| formula | symmetry | case | method | remark | result |
|---|---|---|---|---|---|
| KTlPdBr4 | Pmmm | - | r2SCAN+rVV10 | - | E$_f$ -1.02 eV per atom |
| Sn(110) (I4$_1$/amd)/KInTe$_2$(110) (I4/mcm), coincidence cell 2 | - | - | r2SCAN+rVV10 | this method failed a lab check: work of separation | ideal work of separation 0.258 J m-2 |
| Sr$_2$Al$_6$O$_{11}$ (strontium aluminum oxide) | Pnnm, No. 58 | - | r2SCAN+rVV10 | - | magnetization M 0.00 μ_B/atom |
| Bi$_6$Cu$_3$S$_{10}$I | Pnma, No. 62 | - | BLYP | it relaxed far from the starting structure | E$_f$ -0.30 eV per atom |
| phosphorus | P$\bar{3}$m1, No. 164 | at 300 kelvin | r2SCAN+rVV10 | - | median phonon MFP for thermal transport 130 nm; median group velocity of heat-carrying phonons 4.1 km/s; median lifetime of the phonons responsible for heat conduction 24 ps |
| I4/mmm SrGa4(101) on R-3m GeSb2Te4(0001) | - | - | r2SCAN+rVV10 | this method failed a lab check: work of separation | ideal work of separation 0.883 J m-2 |
| Fe$_2$Pt intermetallic | P4/mmm, No. 123 | interstitial H atom (H$_{i}$) | r2SCAN | - | binding energy of a single interstitial H atom 0.15 eV; lattice volume expansion due to a single hydrogen interstitial 3.6 Å³; Δμ$_{tot}$ of the cell upon incorporation of a single H atom 0.86 Bohr magnetons; drop in the cell's total magnetization with one H atom added -0.86 Bohr magnetons |
| Sc$_3$Hf$_2$Al$_3$ intermetallic | Immm, No. 71 | - | r2SCAN | - | atomic volume 20.2 A^3/atom |
| tetratin triphosphide | R$\bar{3}$m, No. 166 | - | r2SCAN | - | electron-phonon coupling strength 0.44; percentage of the electron-phonon coupling constant λ from the three lowest branches 13 %; superconducting transition temperature 0.54 K; anisotropic T$_c$ 0.63 K; McMillan T$_c$ 0.67 K; T$_c$^AD 0.68 K |
| YMnFeP$_2$ (yttrium manganese iron phosphide) | I$\bar{4}$m2, No. 119 | - | r2SCAN | - | stiffness matrix element C$_{11}$ 236 GPa; stiffness matrix element C$_{12}$ 54.8 GPa; stiffness matrix element C$_{13}$ 61.5 GPa; stiffness matrix element C$_{33}$ 86.0 GPa; stiffness matrix element C$_{44}$ 86.5 GPa; stiffness matrix element C$_{66}$ 92.4 GPa |
| Co2AsTe2 | - | sheet, two layers, turned 180°, Te over Co | r2SCAN+rVV10 | - | DOS within ~0.2 eV of E$_F$ 0.474 states/eV per atom; interlayer binding energy E$_b$ of the two sheets 0.374 J m-2 |
| beta-zirconium tetrafluoride | - | - | r2SCAN | - | Frohlich constant for electrons 4.93; electron polaron binding energy 356 meV; electron polaron effective mass 5.2 m_0; Fröhlich α (holes) 9.22; mean LO phonon frequency ω$_{LO}$ 67 meV |